## MgPtAl4 (space group Cmcm)
r2SCAN meta-GGA results
plasma frequency: 5.87 eV
vF,rms: 8.97 ×10⁵ m/s
ρ·λ: 13.5 ×10⁻¹⁶ Ω m²
minimum plasma frequency: 4.37 eV
maximum plasma frequency: 6.80 eV
ρλ product along the best axis: 10.4 ×10⁻¹⁶ Ω m²

## Y12Rh6In (space group Im-3, no. 204)
r2SCAN meta-GGA results
plasma frequency: 1.45 eV
vF,rms: 1.68 ×10⁵ m/s
ρ·λ: 43.0 ×10⁻¹⁶ Ω m²

## Ti2NbAu (space group P4/mmm)
r2SCAN meta-GGA results
plasma frequency: 4.54 eV
vF,rms: 3.45 ×10⁵ m/s
ρ·λ: 9.32 ×10⁻¹⁶ Ω m²
minimum plasma frequency: 3.90 eV
maximum plasma frequency: 5.59 eV
ρλ product along the best axis: 6.81 ×10⁻¹⁶ Ω m²

## Hf3Zr2As2 (space group C2/m, no. 12)
r2SCAN meta-GGA results
plasma frequency: 2.88 eV
vF,rms: 2.96 ×10⁵ m/s
ρ·λ: 19.2 ×10⁻¹⁶ Ω m²
minimum plasma frequency: 2.42 eV
maximum plasma frequency: 3.10 eV
ρλ product along the best axis: 16.5 ×10⁻¹⁶ Ω m²